Simulation summary

Formula, Symmetry, Method, Result
Lu6TeS12, R-3, DFT-r2SCAN, volume of the unit cell (hexagonal axes) 1292 Å³; number of atoms in the cell 57
tetragonal YTaN, No. 129, DFT-r2SCAN, cell volume 761.3 Å³; number of formula units Z 16
Mg2PdO4, Cmmm, r²SCAN+D3(BJ), cell volume V (14 atoms) 149.4 Å³; volume per atom 10.67 Å³
orthorhombic Fe2PtPd, No. 47, EAM (force field), cell volume V (4 atoms) 52.02 Å³
tetragonal CaYSe2, No. 123, SG4, volume of the conventional unit cell 94.98 Å³; number of formula units Z 1
trigonal Sc2CuGeO5, No. 156, r²SCAN+rVV10, conventional cell volume (9 atoms) 106.7 Å³
tetragonal Ga2PSb, No. 115, DFT-PBEsol, unit cell volume 96.19 Å³; number of formula units Z 1
hexagonal tin ditelluride, No. 186, MACE-MPA-0 (machine-learned potential), cell volume V (Z = 2) 188.8 Å³
CuZn2GaS4, I-42m, DFT-r2SCAN, unit cell volume 305.1 Å³; number of formula units Z 2; volume per atom 19.07 Å³
tetragonal Al2AsP, No. 115, PET-OMAD-S (machine-learned potential), unit cell volume (4 atoms) 86.50 Å³
cubic Fe3Sn, No. 225, PET-OMat-S (machine-learned potential), unit-cell volume 217.0 Å³; number of atoms in the cell 16
NiAs-type beryllium telluride, -, r²SCAN+rVV10, cell volume V 76.80 Å³; number of formula units Z 2; volume per atom 19.20 Å³
cubic Nb3Co, No. 223, DFT-r2SCAN, unit-cell volume (8 atoms) 129.2 Å³
orthorhombic Al2Ga2PAs3, No. 25, r²SCAN+SOC, unit cell volume (8 atoms) 177.5 Å³
CaMn7O12, Im-3, r²SCAN+U, unit cell volume 403.2 Å³; number of formula units Z 2
monoclinic KNa8V3O3S9, No. 9, DFT-HSE06, unit cell volume (96 atoms) 2120 Å³
orthorhombic Nb2Pt3, No. 71, DFT-r2SCAN, volume of the conventional unit cell 160.6 Å³; number of atoms in the cell 10
cubic niobium disilicide, No. 225, DFT-PBEsol, unit cell volume (12 atoms) 214.3 Å³
trigonal Nb9C8, No. 162, DFT-PBEsol, unit cell volume (Z = 1) 197.7 Å³
orthorhombic SrSiSn3, No. 42, DFT-PBEsol, cell volume V (20 atoms) 550.9 Å³
tetragonal Ta3Nb5, No. 123, DFT-PBEsol, unit cell volume 140.6 Å³; number of atoms in the cell 8
tetragonal Y4HfZn5, No. 123, DFT-r2SCAN, volume of the unit cell (10 atoms) 215.2 Å³; volume per atom 21.52 Å³
monoclinic ScSiBi4, No. 12, r²SCAN+rVV10, unit cell volume (Z = 24) 4342 Å³; volume per atom 30.15 Å³
CrN, I4/m, DFT-r2SCAN, unit cell volume 190.7 Å³; number of atoms in the cell 16
BaCuP, P-6m2, PET-OMAD-S (machine-learned potential), volume of the unit cell 67.43 Å³; number of atoms in the cell 3
rhombohedral Sc3Ga2Al2N7, No. 160, r²SCAN+D3(BJ)-ATM, cell volume V (hexagonal axes) 413.6 Å³; number of formula units Z 3
TcRhAl2, Fm-3m, DFT-r2SCAN, unit-cell volume (Z = 4) 216.6 Å³
rhombohedral TiNbC2, No. 166, DFT-r2SCAN, cell volume (hexagonal axes) 128.5 Å³; number of formula units Z 3
rhombohedral MgSiCl6, No. 148, DFT-PBEsol, unit cell volume (hexagonal axes) 496.0 Å³; number of formula units Z 3
Zr6Ti7B16, Immm, DFT-r2SCAN, unit-cell volume (Z = 2) 651.9 Å³
orthorhombic Sr2BiTaO6, No. 38, DFT-PBEsol, unit cell volume (Z = 2) 461.1 Å³; volume per atom 23.06 Å³
GeBiSbSe4, I-4m2, DFT (LDA), cell volume 359.1 Å³; number of atoms in the cell 14